DFT results

crystal  space group  system  functional  remark  result  observed
Ru₃SnB  Pm3̄m, cubic  -  r2SCAN meta-GGA  -  crystallographic density Dx 10.42 g/cm³; cohesive energy 5.72 eV atom⁻¹; D(EF) 1.02 per eV per atom  -
10^18.5 cm⁻³ Zn-doped GaAs from growth at 850 °C and anion share 0  -  -  VASP (PBEsol with hybrid band edges)  -  base-10 logarithm of the hole concentration per cm³ 18.50; acceptor depth 0.0223 eV; log10 of the compensating charge concentration in cm⁻³ 14.39; dopant supersaturation -0.364 eV  -
HfPtS4  P2/m  -  PBE+rVV10L  -  reciprocal of the direction-averaged inverse hole effective mass 0.576 m₀  -
RbCd4P3  P4/mmm  -  HSE06 hybrid DFT  -  theoretical band gap 1.06 eV  -
IrBeAl  Fdd2  -  r2SCAN meta-GGA  -  crystallographic density Dx 10.52 g/cm³; cohesive energy 5.61 eV atom⁻¹; D(EF) 0.04 per eV per atom  -
Cu₂HgF₈  I422, tetragonal  -  r²SCAN+rVV10  -  crystallographic density Dx 5.61 g/cm³; cohesive energy 3.05 eV atom⁻¹  -
MgAl₂Ge₂N₄  P3̄m1, trigonal  -  r²SCAN+rVV10  -  bulk modulus K 73 GPa  -
L12 scandium trialuminide  -  -  DFT (PBE)  -  theoretical band gap 0.00 eV  -
Li8CeO6  R-3  -  r2SCAN meta-GGA  or more  conduction-band density of states effective mass 50.00 m₀; effective electron mass mn* in the direction of lowest mass 50 m₀; m*e along the heaviest axis 50 m₀  -
Li₂ZnGa  F4̄3m, cubic  -  r²SCAN+rVV10  -  enthalpy of formation -0.32 eV atom⁻¹  -
silver  R3̄m, rhombohedral  -  DFT (PBE)  -  density of states within about 0.2 eV of the Fermi energy 0.274 states/eV per atom  -
boron phosphide  P6₃/mmc, hexagonal  two-dimensional crystal, 1-layer slab  vdW-DF-cx  -  cleavage energy Ecl 0.46 J m⁻²  -
CoNiSi₂Ge₂  R3̄m, rhombohedral  SL with (m, n) = (4, 4)  DFT (PBE)  doubtful: it includes the strain energy of another functional's geometry  enthalpy of formation -0.27 eV atom⁻¹  -
OsAl  P4/nmm, tetragonal  -  r2SCAN meta-GGA  -  crystallographic density Dx 13.01 g/cm³; cohesive energy 6.07 eV atom⁻¹; D(EF) 0.71 per eV per atom  OsAl (Pm-3m): density = 13.288 g/cm³ (X-ray)
Mg₂NiGa  Fm3̄m, cubic  -  r2SCAN meta-GGA  -  enthalpy of formation -0.09 eV atom⁻¹  -
Th₃Pd₃Au  R3̄, rhombohedral  -  DFT (PBE)  -  crystallographic density Dx 12.19 g/cm³; ΔE vs. competing phases 29 meV per atom; cohesive energy 5.48 eV atom⁻¹; D(EF) 0.91 per eV per atom  -
CsRb₂YBr₆  C2/c, monoclinic  -  r²SCAN+rVV10  -  volume per atom 39.6 Å3/atom  -
LiRaBr3  R-3c  -  r²SCAN, of the electrons alone, at long wavelengths  -  double refraction 0.007; refr. index 1.868  -
ScTaN₂  P6₃/mmc, hexagonal  -  r2SCAN meta-GGA  -  magnetic moment 0.00 Bohr magnetons per atom  -
ordered AlSb₀.₅As₀.₅  P4̄m2, tetragonal  -  PET-OMAD-S (machine-learned potential)  -  bulk modulus K 58 GPa  -
Gd₄N₃Br₃  C2/m, monoclinic  -  r²SCAN+rVV10  -  volume per atom 21.8 Å3/atom  -
alpha-vanadium pentoxide  -  two-dimensional crystal, number of layers: 2  MACE-MPA-0+D3(BJ) (machine-learned potential)  -  cleavage energy Ecl 0.43 J m⁻²  -
Li5BO4  Pbca  -  r²SCAN+rVV10  -  crystallographic density Dx 2.32 g/cm³; ΔE vs. competing phases 52 meV per atom; cohesive energy 4.84 eV atom⁻¹  -
RuCo₂NiSi₈  R3m, rhombohedral  -2% [11̄00] uniaxial strain  DFT (PBE)  -  unit-cell edge length c 38.76 angstrom; crystallographic density Dx 5.181 g/cm³; average nearest-neighbor distance 2.310 angstrom; minimum first-shell coordination distance d_min of Ni 2.326 angstrom; longest Ni–X distance (X = first-shell neighbor) 2.380 angstrom; mean transverse strain ε_trans 0.748 %  -